Calculated properties

According to r2SCAN+rVV10, YPaSe4 in C2/m has a phonon entropy Sph(50 K) of 34.8 J/(mol K), a phonon entropy Sph(100 K) of 93.0 J/(mol K), a phonon entropy Sph(200 K) of 180.0 J/(mol K), a phonon entropy Sph(298 K) of 236.4 J/(mol K), a phonon entropy Sph(600 K) of 338.4 J/(mol K) and a phonon entropy Sph(1000 K) of 414.6 J/(mol K).
According to DFT (r2SCAN), SrMo6S8 in R-3 has a phonon entropy Sph(50 K) of 39 J/(mol K), a phonon entropy Sph(100 K) of 118 J/(mol K), a phonon entropy Sph(200 K) of 285 J/(mol K), a phonon entropy Sph(298 K) of 411 J/(mol K), a phonon entropy Sph(600 K) of 656 J/(mol K) and a phonon entropy Sph(1000 K) of 843 J/(mol K).
At the DFT (r2SCAN) level, MgMnN2 in R-3m shows a phonon entropy Sph(50 K) of 0.8 J/(mol K), a phonon entropy Sph(100 K) of 6.0 J/(mol K), a phonon entropy Sph(200 K) of 28.4 J/(mol K), a phonon entropy Sph(298 K) of 52.4 J/(mol K), a phonon entropy Sph(600 K) of 110.0 J/(mol K) and a phonon entropy Sph(1000 K) of 158.0 J/(mol K).
At the DFT (r2SCAN) level, CaTi2O5 in Pmmn shows a phonon entropy Sph(50 K) of 6.4 J/(mol K), a phonon entropy Sph(100 K) of 29.6 J/(mol K), a phonon entropy Sph(200 K) of 89.6 J/(mol K), a phonon entropy Sph(298 K) of 142.4 J/(mol K), a phonon entropy Sph(600 K) of 259.2 J/(mol K) and a phonon entropy Sph(1000 K) of 356.0 J/(mol K).
According to DFT (r2SCAN), CuCdGaS3 in Cm has a phonon entropy Sph(50 K) of 27.0 J/(mol K), a phonon entropy Sph(100 K) of 69.6 J/(mol K), a phonon entropy Sph(200 K) of 141.6 J/(mol K), a phonon entropy Sph(298 K) of 193.8 J/(mol K), a phonon entropy Sph(600 K) of 292.8 J/(mol K) and a phonon entropy Sph(1000 K) of 368.4 J/(mol K).
According to DFT (r2SCAN), CuMnTeS in R3m has a phonon entropy Sph(50 K) of 24.4 J/(mol K), a phonon entropy Sph(100 K) of 58.8 J/(mol K), a phonon entropy Sph(200 K) of 112.4 J/(mol K), a phonon entropy Sph(298 K) of 148.4 J/(mol K), a phonon entropy Sph(600 K) of 216.0 J/(mol K) and a phonon entropy Sph(1000 K) of 266.4 J/(mol K).
At the DFT (r2SCAN) level, BaIr2O6 in R3 shows a phonon entropy Sph(50 K) of 18.9 J/(mol K), a phonon entropy Sph(100 K) of 54.9 J/(mol K), a phonon entropy Sph(200 K) of 126.0 J/(mol K), a phonon entropy Sph(298 K) of 188.1 J/(mol K), a phonon entropy Sph(600 K) of 322.2 J/(mol K) and a phonon entropy Sph(1000 K) of 432.0 J/(mol K).
At the DFT (r2SCAN) level, alpha-niobium oxyphosphate (NbO(PO4)) shows a phonon entropy Sph(50 K) of 5.6 J/(mol K), a phonon entropy Sph(100 K) of 24.5 J/(mol K), a phonon entropy Sph(200 K) of 70.0 J/(mol K), a phonon entropy Sph(298 K) of 109.9 J/(mol K), a phonon entropy Sph(600 K) of 203.7 J/(mol K) and a phonon entropy Sph(1000 K) of 284.9 J/(mol K).